Calculated properties

compound; symmetry; system; theory; remark; result
Co3NiO8; R-3m; absolute temperature 300 K; r²SCAN+U+rVV10; -; "lattice thermal conductivity 140 W/(m K); isotopically pure lattice thermal conductivity 150 W/(m K); lattice thermal conductivity in 100 nm grains 57 W/(m K); lattice thermal diffusivity 52 mm²/s; isochoric heat capacity 2.79 MJ/(m³ K); heat capacity weighted anharmonic linewidth percent of frequency 0.25"
CoW3B4; Pmm2; -; r²SCAN; -; volume 9.8 Å³/atom
Al4PdSi; I4_1/amd; -; r²SCAN; -; formation energy -0.34 eV/atom
Fe2MnN3; Imm2; -; r²SCAN; -; magnetic moment 0.00 μB/atom
CuAgBaSe2; Cmme; -; r²SCAN+rVV10; -; formation energy -1.00 eV/atom
V2Ti; P6_3/mmc; -; r²SCAN; -; "resistivity times mean free path along worst axis 20.3 ×10⁻¹⁶ Ω m²; spin polarisation of current -39 %"
AgPdTi2; Fm-3m; constrained to the Sc2PdAg lattice; r²SCAN; -; lowest optical phonon at the zone centre (negative if imaginary) 12.64 cm⁻¹
AuPd6Fe; P4/mmm; -; r²SCAN; -; "elastic constant (C11) 223 GPa; elastic constant (C12) 163 GPa; elastic constant (C13) 155 GPa; elastic constant (C33) 228 GPa; elastic constant (C44) 76.3 GPa; elastic constant (C66) 85.8 GPa"
MoTlCsCl6; P312; -; r²SCAN+U+rVV10; -; "field gradient Vzz (Cs) 0.23 ×10²¹ V/m²; field gradient's asymmetry (Cs) 0.00; quadrupole coupling size (Cs) 0.019 MHz; highest NQR line (Cs) 0.004 MHz; field gradient Vzz (Tl) 8.37 ×10²¹ V/m²; field gradient's asymmetry (Tl) 0.00"
TaPa3Na4N8; R-3m; -; r²SCAN+SOC; -; "valence spin splitting 0.00 meV; valence spin splitting coefficient α 0.00 eV Å; conduction spin splitting 0.00 meV; conduction spin splitting coefficient α 0.00 eV Å"
Au2MnMgO6; C2/c; -; r²SCAN+U; -; "gap slope with pressure -3.4 meV/GPa; calculated gap slope with log volume 0.27 eV; calculated least direct gap slope with log volume 0.19 eV; log moment slope with log volume 0.21; hydrostatic bulk modulus 78.6 GPa"
Ag2Mo; Cmcm; -; r²SCAN; -; density of states within about 0.2 eV of the Fermi level 0.846 states/eV per atom
Cd5ZrSc4; P4/mmm; -; MACE-MPA-0 (machine-learned potential); -; formation energy -0.25 eV/atom
GaInMg3O6; R3m; -; r²SCAN; -; volume 11.7 Å³/atom
KH; Fm-3m; interstitial K, in equilibrium with the phases into which the crystal would decompose; r²SCAN with HSE06 band edges; -; "formation energy with Fermi level at valence band top (charge +1) -1.10 eV; formation energy with Fermi level at valence band top (charge 0) 3.26 eV"
TiK2GeS5; Cmc2_1; -; HSE; -; calculated band gap 2.00 eV
tau-Co23B6; -; dilute O atom occupying a B lattice site; r²SCAN; with a chemical potential of -0.57 eV for the replaced atom; heat of solution from its element -0.07 eV
TaAs; I41md; -; r²SCAN+SOC; The undoped crystal's own electrons and holes change the coefficient by 10 μV/K or more up to 10²⁰ per cm³ at 300 K, up to 10²⁰ at 600 K and up to 10²¹ at 900 K, and the second set's often at heavier doping and lower temperature too. Those values, of which some even have their sign reversed, hang on the overlap, and on giving electrons and holes the same relaxation time. r2SCAN can close a real gap. HSE06 gives these bands no gap; "undoped Seebeck coefficient (a, 300 K) 12 μV/K; undoped Seebeck coefficient (a, 600 K) -9 μV/K; undoped Seebeck coefficient (a, 900 K) -15 μV/K; undoped Seebeck coefficient (c, 300 K) -33 μV/K; undoped Seebeck coefficient (c, 600 K) -57 μV/K; undoped Seebeck coefficient (c, 900 K) -57 μV/K"
β-BaB2O4(11-20) covered by cubic SrF2(111); -; -; r²SCAN+rVV10 with HSE06 band edges; -; "valence offset (film less substrate) -2.31 eV; conduction offset (film less substrate) 0.0327 eV"
MgHfP2; R-3m; -; r²SCAN; -; volume 18.7 Å³/atom
Fe5Ge2; C2/m; -; r²SCAN; -; "elastic constant (C44) 97.1 GPa; elastic constant (C55) 65.0 GPa; elastic constant (C66) 101 GPa; elastic constant (C15) -4.7 GPa; elastic constant (C25) -0.7 GPa; elastic constant (C35) -29.4 GPa"
MnCoAl5; P4/mmm; -; r²SCAN; -; "plasma frequency 5.13 eV; rms Fermi velocity 7.30 ×10⁵ m/s; resistivity times mean free path 14.2 ×10⁻¹⁶ Ω m²; lowest plasma frequency 4.96 eV; highest plasma frequency 5.21 eV; resistivity times mean free path along best axis 13.4 ×10⁻¹⁶ Ω m²"
Hf2ZrPd4Sb4; I-42m; electrons; HSE06+SOC; -; "Seebeck coefficient at 300 K (doping 1e+18 per cm³) -483 μV/K; Seebeck coefficient at 300 K (doping 1e+19 per cm³) -297 μV/K; Seebeck coefficient at 300 K (doping 1e+20 per cm³) -164 μV/K; Seebeck coefficient at 300 K (doping 1e+21 per cm³) -62 μV/K"
AgHg2BS4; Pmn21; -; r²SCAN; -; calculated least direct gap with spin-orbit coupling 0.97 eV